formula  space group  theory  lowest optical phonon frequency at Γ (imaginary shown as negative) [cm⁻¹]  coefficient of linear expansion at 300 K averaged over the three principal axes [ppm/°C]  mode-averaged Grüneisen parameter at T = 300 K  heat capacity Cp at 300 K [J/(mol K)]  standard entropy at 298.15 K [J/(mol K)]
orthorhombic BePbPAs  I212121  PET-OMAD-S (machine-learned potential)  68.63  7.259  0.827  86.48  119.08